First-principles data

TcCl2F5 (P-1)
functional: r2SCAN+rVV10
electron mass 19° off the ab-plane normal: 4.8 m₀
m_e* at 13° from b: 5.6 m₀